Simulation summary

When NaTl$_{2}$CuTe$_{2}$ (space group Ibam, No. 72) is calculated with r²SCAN+rVV10, the energy above the convex hull is 72 meV per atom, the cohesion energy is 2.89 eV atom⁻¹, the D$_{calc}$ is 7.23 g/cm³ and the formation energy with SOC is -0.358 eV atom⁻¹.
We ran r²SCAN+rVV10 on CsLiReCl$_{6}$ (space group P312, No. 149) and found that its energy above the convex hull is 45 meV per atom, its cohesion energy is 3.57 eV atom⁻¹, its D$_{calc}$ is 3.30 g/cm³ and its formation energy with SOC is -1.528 eV atom⁻¹.
We ran DFT (r2SCAN) on KNiRhS$_{3}$ (space group P2$_{1}$/m, No. 11) and found that its energy above the convex hull is 49 meV per atom, its cohesion energy is 4.07 eV atom⁻¹ and its D$_{calc}$ is 4.09 g/cm³.
We ran DFT (r2SCAN) on Li$_{2}$AmF$_{6}$ (space group P$\bar{3}$1m, No. 162) and found that its energy above the convex hull is 0.0 meV per atom, its cohesion energy is 4.58 eV atom⁻¹, its D$_{calc}$ is 5.79 g/cm³ and its formation energy with SOC is -3.398 eV atom⁻¹.
We ran r²SCAN+U on CsRb2U2O7 (space group Cmcm) and found that its energy above the convex hull is 56 meV per atom and its D$_{calc}$ is 6.76 g/cm³.
When LiSr$_{2}$ScB$_{4}$O$_{10}$ (space group P2$_{1}$/c, No. 14) is calculated with DFT (r2SCAN), the energy above the convex hull is 0.0 meV per atom, the cohesion energy is 6.47 eV atom⁻¹ and the D$_{calc}$ is 3.57 g/cm³.
We ran DFT (r2SCAN) on Sr$_{3}$Th$_{3}$NpN$_{8}$ (space group R$\bar{3}$m, No. 166) and found that its energy above the convex hull is 27 meV per atom, its cohesion energy is 5.88 eV atom⁻¹, its D$_{calc}$ is 7.79 g/cm³ and its formation energy with SOC is -1.506 eV atom⁻¹.
We ran r²SCAN+U on Fe(SeO$_{4}$)F (space group C2/c, No. 15) and found that its energy above the convex hull is 0.0 meV per atom and its D$_{calc}$ is 4.01 g/cm³.
When Rb$_{2}$NaP (space group P6$_{3}$/mmc, No. 194) is calculated with r²SCAN+rVV10, the energy above the convex hull is 0.0 meV per atom, the cohesion energy is 1.96 eV atom⁻¹ and the D$_{calc}$ is 2.82 g/cm³.
When MnGa$_{2}$I$_{8}$ (space group C2/m, No. 12) is calculated with r²SCAN+U+rVV10, the energy above the convex hull is 6 meV per atom, the D$_{calc}$ is 4.68 g/cm³ and the formation energy with SOC is -0.607 eV atom⁻¹.
We ran DFT (r2SCAN) on Pb$_{2}$GaSbS$_{5}$ (space group Cmc2$_{1}$, No. 36) and found that its energy above the convex hull is 25 meV per atom, its cohesion energy is 3.47 eV atom⁻¹, its D$_{calc}$ is 5.81 g/cm³ and its formation energy with SOC is -0.549 eV atom⁻¹.
When PbBi2F8 (space group C2/m) is calculated with DFT (r2SCAN), the energy above the convex hull is 33 meV per atom, the cohesion energy is 3.89 eV atom⁻¹, the D$_{calc}$ is 8.06 g/cm³ and the formation energy with SOC is -2.428 eV atom⁻¹.
When Nb$_{3}$TeAt$_{7}$ (space group P3m1, No. 156) is calculated with r²SCAN+rVV10, the energy above the convex hull is 0.0 meV per atom, the D$_{calc}$ is 8.23 g/cm³, the formation energy with SOC is -0.331 eV atom⁻¹ and the D(E$_{F}$) with spin-orbit interaction is 0.07 per eV per atom.
When KBa$_{2}$AcF$_{8}$ (space group I$\bar{4}$m2, No. 119) is calculated with DFT (r2SCAN), the energy above the convex hull is 9 meV per atom, the cohesion energy is 5.40 eV atom⁻¹, the D$_{calc}$ is 5.02 g/cm³ and the formation energy with SOC is -4.107 eV atom⁻¹.
We ran r²SCAN+U on Sr$_{2}$Co(BO$_{3}$)$_{2}$ (space group C2/m, No. 12) and found that its energy above the convex hull is 0.0 meV per atom and its D$_{calc}$ is 4.65 g/cm³.
We ran r²SCAN+rVV10 on KLi$_{2}$SbI$_{6}$ (space group R$\bar{3}$, No. 148) and found that its energy above the convex hull is 26 meV per atom, its cohesion energy is 2.58 eV atom⁻¹, its D$_{calc}$ is 3.99 g/cm³ and its formation energy with SOC is -0.996 eV atom⁻¹.
When K$_{8}$As$_{2}$Po (space group Immm, No. 71) is calculated with r²SCAN+rVV10, the energy above the convex hull is 1 meV per atom, the cohesion energy is 2.08 eV atom⁻¹, the D$_{calc}$ is 2.82 g/cm³ and the formation energy with SOC is -0.612 eV atom⁻¹.
When Cs$_{3}$H$_{2}$I$_{3}$ (space group P$\bar{1}$, No. 2) is calculated with r²SCAN+rVV10, the energy above the convex hull is 49 meV per atom, the cohesion energy is 2.72 eV atom⁻¹, the D$_{calc}$ is 4.10 g/cm³ and the formation energy with SOC is -1.294 eV atom⁻¹.
We ran DFT (r2SCAN) on CdMnPoO$_{6}$ (space group P$\bar{3}$1c, No. 163) and found that its energy above the convex hull is 82 meV per atom, its cohesion energy is 3.88 eV atom⁻¹, its D$_{calc}$ is 6.97 g/cm³ and its formation energy with SOC is -1.191 eV atom⁻¹.
We ran DFT (r2SCAN) on Cs2AgF8 (space group C2/m) and found that its energy above the convex hull is 47 meV per atom, its cohesion energy is 2.66 eV atom⁻¹ and its D$_{calc}$ is 4.02 g/cm³.
When LiNiF$_{4}$ (space group P2$_{1}$/c, No. 14) is calculated with r²SCAN+U, the energy above the convex hull is 4 meV per atom and the D$_{calc}$ is 3.87 g/cm³.
When Sr$_{2}$MnCrN$_{4}$ (space group Pmmn, No. 59) is calculated with DFT (r2SCAN), the energy above the convex hull is 73 meV per atom, the cohesion energy is 4.58 eV atom⁻¹ and the D$_{calc}$ is 4.78 g/cm³.
We ran DFT (r2SCAN) on Na2HfSeS2 (space group C2/m) and found that its energy above the convex hull is 5 meV per atom, its cohesion energy is 4.48 eV atom⁻¹, its D$_{calc}$ is 4.65 g/cm³ and its formation energy with SOC is -1.652 eV atom⁻¹.
When C$_{6}$H$_{14}$Cl$_{2}$MnN$_{2}$O$_{4}$ (space group P2$_{1}$, No. 4) is calculated with r²SCAN+rVV10, the energy above the convex hull is 132 meV per atom, the cohesion energy is 4.29 eV atom⁻¹ and the D$_{calc}$ is 1.76 g/cm³.